Simulation summary

Crystal & Space group & Case & Theory & Remark & Result \\
\hline
tetragonal NaAgCdSnO$_{4}$ & #82 & - & DFT (PBEsol) & - & elastic constant C44 8.99 GPa; Poisson's ratio (Hill average) 0.434 \\
orthorhombic Hf$_{3}$NiIr$_{2}$ZnAl$_{2}$ & #38 & - & r2SCAN meta-GGA & - & reflectance (450 nm) 53 %; reflectance (550 nm) 49 %; reflectance (633 nm) 54 %; reflectance (650 nm) 54 % \\
monoclinic LiGaSeS & #9 & - & r2SCAN meta-GGA & - & field gradient Vzz (Li) 0.08 ×10²¹ V/m²; field gradient's asymmetry (Li) 0.25; quadrupole coupling size (Li) 0.077 MHz; highest NQR line (Li) 0.039 MHz; field gradient Vzz (Ga) 0.58 ×10²¹ V/m²; field gradient's asymmetry (Ga) 0.60 \\
tetragonal Mg$_{2}$ZrAl & #123 & - & r2SCAN meta-GGA & - & interband ε2 (3 eV) 13; interband ε2 (5 eV) 9.3 \\
wolframite-type magnesium tungstate & #13 & - & derived from G₀W₀@HSE06 & - & widening of HSE06's gap by G0W0 0.85 eV \\
V3MoO6 & R3 & - & HSE06 hybrid DFT & - & computed band gap 1.93 eV \\
orthorhombic TiSeF$_{8}$ & #19 & - & r²SCAN+rVV10 & - & volume 14.0 Å³/atom \\
I$\bar{4}$2d silica(001) on top of P$\bar{3}$m1 praseodymium oxysulfide (0001) & - & - & r²SCAN+rVV10 with HSE06 band edges & 4f levels left out & valence offset (film less substrate) -3.14 eV; conduction offset (film less substrate) 0.807 eV \\
tetragonal Pb$_{3}$ZnSe$_{4}$ & #123 & - & HSE06 hybrid DFT & - & computed smallest direct gap 0.587 eV; hole mass (harmonic mean over directions) 0.126 m_e \\
tetragonal YRh$_{2}$B$_{2}$C & #139 & P = 20 GPa & optB88-vdW & without LO-TO splitting & top optical phonon 1411 cm-1 \\
Ti2Pd2Cu2InGa & P-4m2 & - & r2SCAN meta-GGA & - & resistivity times mean free path along worst axis 21.5 ×10⁻¹⁶ Ω m² \\
tetragonal NbNi & #123 & (101) face, 13.2 Å slab & r2SCAN meta-GGA & - & work function 4.66 eV \\
tetragonal La$_{2}$Zn$_{4}$Ge$_{3}$Si & #115 & - & r2SCAN meta-GGA & - & colour CIELAB (L*) 81; colour CIELAB (a*) 0.00; colour CIELAB (b*) 0.00; colour CIELAB (C*) 0.00 \\
hexagonal CaNi$_{3}$Si$_{2}$ & #191 & - & PBEsol+DMFT & - & largest lasting moment of a d shell in the paramagnet 0.055 μB; largest instantaneous moment of a d shell 0.955 μB; mass enhancement of the quasiparticles 1.147 \\
orthorhombic TiP$_{2}$S$_{6}$ & #43 & - & r²SCAN+SOC & - & undoped conductivity over relaxation time (a, 900 K) 0.00040 ×10¹⁸ per Ω m s; undoped conductivity over relaxation time (b, 900 K) 0.00040 ×10¹⁸ per Ω m s; undoped conductivity over relaxation time (c, 900 K) 0.00068 ×10¹⁸ per Ω m s \\
monoclinic NaGeTaO$_{5}$ & #15 & - & r2SCAN meta-GGA & - & electronic permittivity by r2SCAN 3.73 \\
monoclinic CaBi$_{2}$O$_{5}$ & #14 & - & HSE06 hybrid DFT & - & computed least direct gap 2.16 eV; computed band gap with spin-orbit coupling 2.17 eV; computed least direct gap with spin-orbit coupling 2.17 eV \\
hexagonal CsAgTe & #187 & - & vdW-DF3-opt2 & - & energy of formation -0.67 eV/atom \\
orthorhombic Ni$_{8}$Ge$_{2}$B$_{3}$ & #59 & - & r2SCAN meta-GGA & - & mean Bader basin volume (Ni) 10.1 Å³; mean Bader basin volume (Ge) 13.3 Å³; mean Bader basin volume (B) 6.8 Å³ \\
orthorhombic HfRhCu & #63 & - & r2SCAN meta-GGA & - & reflectance (450 nm) 48 %; reflectance (550 nm) 51 %; reflectance (633 nm) 55 %; reflectance (650 nm) 56 % \\
tetragonal MgRu$_{2}$Ga$_{2}$ & #127 & - & r2SCAN meta-GGA & - & states at the Fermi level per eV per atom of its element (Ru 4d) 0.68; states at the Fermi level per eV per atom of its element (Ga 4s) 0.011; states at the Fermi level per eV per atom of its element (Ga 4p) 0.14 \\
monoclinic Sr$_{2}$Au$_{2}$Al$_{3}$ & #12 & - & r2SCAN meta-GGA & - & elastic constant (C44) 42.8 GPa; elastic constant (C55) 28.6 GPa; elastic constant (C66) 28.5 GPa; elastic constant (C15) -2.8 GPa; elastic constant (C25) 1.7 GPa; elastic constant (C35) 12.2 GPa \\
La2Au2SnGe & P3m1 & - & r2SCAN meta-GGA & - & elastic constant (C11) 155 GPa; elastic constant (C12) 72.9 GPa; elastic constant (C13) 56.6 GPa; elastic constant (C33) 75.8 GPa; elastic constant (C44) 42.6 GPa; elastic constant (C14) 1.5 GPa \\
R-3m PtCoO2(01-12) on I4/mcm Ta2B(101) & - & - & r²SCAN+rVV10 & - & work of separation 3.63 J/m²; shortest distance across 1.96 Å; contact potential 1.32 eV \\
cubic NbMnCoRu & #216 & - & r2SCAN meta-GGA & - & absorption of a small sphere in water (400 to 700 nm) 6.8 μm²/μm³; absorption of a small sphere in water (700 to 1350 nm) 3.4 μm²/μm³ \\
orthorhombic Tb$_{5}$O$_{4}$F$_{7}$ & #39 & (131) face & r2SCAN meta-GGA & - & surface energy 1.13 J/m2 \\
PrPd₂Si₂ & I4/mmm & (103) facet, outermost layer Pd, subsurface Si & r2SCAN meta-GGA & - & tensile surface stress averaged over directions 0.9 N/m \\
C4H8N2O4 & Pbca & - & r²SCAN+rVV10 & - & field gradient Vzz (N) -6.48 ×10²¹ V/m²; field gradient's asymmetry (N) 0.38; quadrupole coupling size (N) 3.20 MHz; highest NQR line (N) 2.71 MHz \\
Th2NSbO & - & (100) film, about 10 Å thick, with Ce for the outermost Th & DFT (PBEsol) & - & density of states within about 0.2 eV of the Fermi level 1.092 states/eV per atom; spin polarisation near the Fermi level 87.33 %; largest spin moment on one atom 0.534 μB \\
BaCaPd2In2 & P-3m1 & - & r2SCAN meta-GGA & - & electrons per atom (filled shells, Ba 5p) 6.0; band centre from the Fermi level (filled shells, Ba 5p) -14.02 eV; electrons per atom (filled shells, Pd 4d) 9.5; band centre from the Fermi level (filled shells, Pd 4d) -2.84 eV; electrons per atom (filled shells, In 5s) 1.5; band centre from the Fermi level (filled shells, In 5s) -5.46 eV \\
monoclinic Cs$_{4}$MgCdSn$_{2}$ & #8 & - & PBEsol+D3(BJ) & - & mean electron mass 0.47 m_e \\
tetragonal Ca$_{5}$AgGa$_{2}$ & #140 & - & r2SCAN meta-GGA & metallic, and in good metals electrons carry most of the heat & bulk over shear modulus 3.01; longitudinal sound speed 3.74 km/s; transverse sound speed 1.80 km/s; mean sound speed 2.02 km/s; Debye temperature 195 K; minimum lattice thermal conductivity 0.43 W/(m K) \\